Calculations on In2FeK3O6 (No. 12) with r2SCAN+U yield a unit-cell volume of 332.2 Å³ and a number of atoms in the cell of 24.
With DFT-r2SCAN, we obtain for Au3NaCs2F12 (No. 148) a conventional cell volume (hexagonal axes, 54 atoms) of 972.0 Å³.
Calculations on ZnBiI (Cmcm) with SevenNet-l3i5+D3(BJ) (machine-learned potential) (remark: doubtful: it relaxed to a cell whose proportions differ from the given one's by over 8%) yield a unit cell volume (12 atoms) of 420.8 Å³.
With DFT-PBEsol, we obtain for IrTa (No. 221) a unit cell volume (Z = 1) of 32.13 Å³ and a volume per atom of 16.06 Å³.
With PW91, we obtain for tetragonal tungsten silicide (No. 139) a unit-cell volume (6 atoms) of 82.49 Å³.
Calculations on TiZrSe4 (No. 115) with DFT-PBEsol yield a unit cell volume of 131.9 Å³ and a number of atoms in the cell of 6.
Calculations on rutile-type palladium difluoride with DFT-PBE yield a unit cell volume (Z = 2) of 84.53 Å³.
With DFT-PBE, we obtain for Fe7P6As (No. 36) a cell volume of 662.5 Å³ and a number of formula units Z of 4.
Calculations on Sn6Pb2Se7S (No. 8) with DFT-HSE06 yield a cell volume of 888.3 Å³ and a number of formula units Z of 2.
With r2SCAN+D3(BJ), we obtain for cubic cesium lead tribromide (No. 221) a cell volume of 206.3 Å³ and a number of formula units Z of 1.
Calculations on IrRhCo2Ti2Si2 (No. 115) with DFT-r2SCAN yield a unit-cell volume (8 atoms) of 103.8 Å³.
With DFT-r2SCAN, we obtain for IrNi6V2 (No. 12) a volume of the unit cell (18 atoms) of 203.6 Å³.
Calculations on V3Ti5 (No. 123) with DFT-r2SCAN yield a volume of the unit cell (8 atoms) of 125.5 Å³.
With MACE-MPA-0 (machine-learned potential), we obtain for MoTiAs (No. 189) a unit cell volume (Z = 3) of 138.9 Å³.
With DFT-r2SCAN, we obtain for Zn2Mg2SSe3 (No. 156) a volume of the unit cell (8 atoms) of 189.1 Å³.
Calculations on TiPt (P4/mmm) with DFT-PBEsol yield a conventional cell volume of 29.92 Å³ and a number of formula units Z of 1.
With DFT-r2SCAN, we obtain for Sn2ZnBeAs4 (No. 82) a unit cell volume of 379.5 Å³ and a number of atoms in the cell of 16.
Calculations on CoAuP (No. 216) with SCAN+rVV10 yield a unit cell volume (12 atoms) of 176.0 Å³.
Calculations on defect chalcopyrite mercury selenogallate with DFT (LDA) yield a unit-cell volume of 347.8 Å³, a number of formula units Z of 2 and a volume per atom of 24.84 Å³.
With DFT-r2SCAN, we obtain for La2C2S (No. 15) a volume of the conventional unit cell (20 atoms) of 416.2 Å³.
With r2SCANh, we obtain for alpha-dicesium molybdate (No. 62) a cell volume V of 647.1 Å³ and a number of atoms in the cell of 28.
Calculations on In3Al3Sc2O12 (No. 146) with MACE-MPA-0 (machine-learned potential) yield a volume of the conventional unit cell (hexagonal axes) of 662.3 Å³ and a number of atoms in the cell of 60.
With PBE+D3(BJ), we obtain for W3NbS7Se (No. 6) a volume of the unit cell of 214.9 Å³, a number of formula units Z of 1 and a volume per atom of 17.91 Å³.
Calculations on AgZnAlTe3 (Cm) with DFT-HSE06 yield a unit cell volume of 363.1 Å³ and a number of formula units Z of 2.